Task: estimate the DFT-PBEsol result for cubic Cs2LiNF6 in Fm-3m (pressure: 3 GPa).
Answer: min. optical phonon freq. at Γ (imag. as negative) -331.8 cm-1

Q: What does PET-OMAD-S (machine-learned potential) give for SbInSe2 in R3m (on the lattice of AlInSe2)?
A: The min. optical phonon freq. at Γ (imag. as negative) is 77.43 cm-1.

Q: What does r2SCAN+D3(BJ) give for monoclinic ZrMoS4 in Pm ((001) in-plane biaxial strain of -1.5%)?
A: The min. optical phonon freq. at Γ (imag. as negative) is 111.9 cm-1.

Q: What does DFT-PBEsol give for rhombohedral Ga3Al2PSb4 in R3m?
A: The min. optical phonon freq. at Γ (imag. as negative) is 33.19 cm-1.

Task: estimate the PET-MAD-S 1.6 (machine-learned potential) result for orthorhombic Ga5P4Sb in Imm2 (under biaxial strain of +1% in the (100) plane, other dimensions fixed).
Answer: min. optical phonon freq. at Γ (imag. as negative) 63.89 cm-1

Task: estimate the PET-MAD-S 1.6 (machine-learned potential) result for rhombohedral Cd4Zn3S5Te2 in R3m (pressure: 3 GPa).
Answer: min. optical phonon freq. at Γ (imag. as negative) 14.23 cm-1

Q: What does SG4 give for hexagonal BaLaCu4 in P6/mmm?
A: The min. optical phonon freq. at Γ (imag. as negative) is 57.15 cm-1.

Q: What does DFT-PBEsol give for tetragonal Sr2NiZnN in P4/mmm?
A: The min. optical phonon freq. at Γ (imag. as negative) is 57.97 cm-1, the e-ph resistivity at 300 K (I ∥ ab) is 33.67 μΩ-cm, the phonon-limited resistivity along the c axis at 300 K is 8.536 μΩ-cm, the λ is 0.344 and the electron mean free path at 300 K is 7.370 nm.